DFT-r2SCAN gives Rh2VAl [P4/mmm] a Curie–Weiss temperature of -30 K.
r2SCAN+U+rVV10 predicts that Cd₅MnCl₁₂ [C2/m, No. 12] has a Curie–Weiss temperature of -1.3 K.
r2SCAN+U+rVV10 gives Cs₂CuVCl₆ [P3̄m1, No. 164] a Curie–Weiss temperature of 20 K.
When Gd2O3 (Ia-3) is measured, the Curie-Weiss temperature is -18 K. DFT-r2SCAN gives monoclinic gadolinia a Curie–Weiss temperature of -28 K.
DFT-r2SCAN gives MnScInTe₃ [P2₁/m, No. 11] a Curie–Weiss temperature of -857 K.
r2SCAN+U gives K2CuPt2O6 [C2/m] a Curie–Weiss temperature of -0.84 K.
r2SCAN+rVV10 gives AgMgCl₄ [P2₁/c, No. 14] a Curie–Weiss temperature of -14 K.
r2SCAN+U+rVV10 predicts that TlWH₂Cl₈ [P1̄, No. 2] has a Curie–Weiss temperature of 3.0 K.